Crystal  Symmetry  Theory  Result
Hg3CdSe2Te2  R3m  PET-OMat-S (machine-learned potential)  volume of the conventional unit cell (hexagonal axes) 807.6 Å³; number of formula units Z 3
LiPb2TcO5  I4mm  vdW-DF-cx  volume of the conventional unit cell (Z = 2) 277.7 Å³
RbMgZnBr$_{5}$  C2/c  r2SCAN+rVV10  volume of the conventional unit cell 977.9 Å³; number of atoms in the cell 32
RaCd$_{2}$Sb$_{2}$  P-3m1  r2SCAN+rVV10  volume of the conventional unit cell (5 atoms) 167.0 Å³
UN  R-3m  r²SCAN  volume of the conventional unit cell (hexagonal axes) 88.80 Å³; number of atoms in the cell 6
Na4CaFe3(PO4)4  P-1  r2SCAN+U  volume of the conventional unit cell 320.6 Å³; number of atoms in the cell 28
diamond-cubic Ge  Fd-3m  PBEsol  volume of the conventional unit cell (8 atoms) 182.4 Å³; volume per atom 22.80 Å³
RbTl(BF4)2  R-3m  r²SCAN  volume of the conventional unit cell (hexagonal axes) 562.7 Å³; number of atoms in the cell 36
Zn$_{2}$SeTe  I-42d  SG4  volume of the conventional unit cell 400.0 Å³; number of formula units Z 4
Mg$_{3}$HgSe$_{4}$  P-43m  r2SCAN+rVV10  volume of the conventional unit cell 213.8 Å³; number of formula units Z 1
CoIrIn$_{4}$  I422  MACE-MPA-0 (machine-learned potential)  volume of the conventional unit cell (Z = 2) 237.7 Å³; volume per atom 19.81 Å³
SrLaLiSSe$_{2}$  Cmcm  PET-OMAD-S (machine-learned potential)  volume of the conventional unit cell 604.5 Å³; number of formula units Z 4
RuIr$_{2}$NbO$_{8}$  Cmm2  MACE-MPA-0 (machine-learned potential)  volume of the conventional unit cell (Z = 2) 273.5 Å³
Be$_{2}$PN$_{3}$  Imm2  HSE06  volume of the conventional unit cell (Z = 2) 92.40 Å³
AlB2-type NbB$_{2}$  -  LDA  volume of the conventional unit cell (Z = 1) 26.89 Å³
Ni5InP  P4/mmm  PBEsol  volume of the conventional unit cell 84.08 Å³; number of atoms in the cell 7